Q: What does r²SCAN+rVV10 give for rhombohedral vanadium(IV) sulfide (VS2) [R3, #146]?
A: The cell volume (hexagonal axes, 234 atoms) is 4280 Å³ and the volume per atom is 18.29 Å³.

Q: What does r2SCAN give for hexagonal close-packed titanium?
A: The cell volume is 34.73 Å³ and the number of atoms in the cell is 2.

Task: estimate the r2SCAN result for hexagonal MoNiP [P-62m, #189].
Answer: cell volume 109.2 Å³ and number of atoms in the cell 9

Q: What does LAK give for cubic PtAg2 [Fm-3m, #225]?
A: The cell volume is 264.6 Å³, the number of atoms in the cell is 12 and the volume per atom is 22.05 Å³.

Task: estimate the r²SCAN+U result for K2AgMnBr6 [P21/c].
Answer: cell volume (Z = 2) 589.0 Å³

Q: What does LDA give for monoclinic HfTiGeSi3 [C2, #5]?
A: The cell volume (12 atoms) is 179.4 Å³ and the volume per atom is 14.95 Å³.

Task: estimate the PBEsol result for monoclinic lithium iron dioxide (LiFeO2) [P2/c, #13].
Answer: cell volume 69.83 Å³ and number of formula units Z 2

Q: What does r²SCAN+rVV10 give for rhombohedral AgNb3VS8 [R3m, #160]?
A: The cell volume (hexagonal axes) is 724.6 Å³ and the number of formula units Z is 3.

Q: What does r²SCAN+D4 give for P2NBr7 [C2]?
A: The cell volume is 642.0 Å³ and the number of formula units Z is 2.

Task: estimate the r2SCAN result for MAX-phase Mo2GaC.
Answer: cell volume 105.8 Å³ and number of formula units Z 2

Q: What does r²SCAN+rVV10 give for orthorhombic Y3Ni4As4 [Immm, #71]?
A: The cell volume is 371.8 Å³ and the number of formula units Z is 2.

Task: estimate the PBE result for hexagonal Mo3InTe3 [P63/m, #176].
Answer: cell volume 370.3 Å³ and number of atoms in the cell 14

Task: estimate the PBEsol result for orthorhombic HfPtSi [Pnma, #62].
Answer: cell volume (Z = 4) 189.0 Å³

Task: estimate the r2SCAN result for CsNaB10O14(OH)4 [Pc].
Answer: cell volume 738.5 Å³ and number of formula units Z 2

Q: What does r2SCAN give for LaMgTiN3 [I4mm]?
A: The cell volume (12 atoms) is 161.8 Å³.

Task: estimate the PBE result for TbMn2Cu2Al8 [C2/m].
Answer: cell volume (26 atoms) 397.0 Å³ and volume per atom 15.27 Å³

Q: What does HSE06 give for cubic GeC2N4 [Pn-3m, #224]?
A: The cell volume is 321.1 Å³ and the number of atoms in the cell is 14.

Task: estimate the MS-PBEl result for Nb2BAs [P63/mmc].
Answer: cell volume (8 atoms) 118.0 Å³

Q: What does r²SCAN+U+rVV10 give for orthorhombic copper metagermanate [Pmma, #51]?
A: The cell volume is 116.4 Å³, the number of atoms in the cell is 10 and the volume per atom is 11.64 Å³.

Q: What does r²SCAN+rVV10 give for rhombohedral TaNb3S8 [R-3m, #166]?
A: The cell volume (hexagonal axes, 36 atoms) is 719.3 Å³.

Task: estimate the r2SCAN result for tetragonal Mn3CuAu [P4/nmm, #129].
Answer: cell volume (10 atoms) 145.9 Å³

Task: estimate the r²SCAN+D3(BJ)-ATM result for ErSc [P-6m2] (remark: doubtful).
Answer: cell volume 56.86 Å³ and number of formula units Z 1

Task: estimate the MACE-MPA-0 (machine-learned potential) result for rhombohedral GaAlO3 [R3m, #160].
Answer: cell volume (hexagonal axes, 15 atoms) 166.0 Å³ and volume per atom 11.07 Å³

Task: estimate the LDA result for Sc4Ru7Ge6 [Im-3m].
Answer: cell volume (Z = 2) 510.7 Å³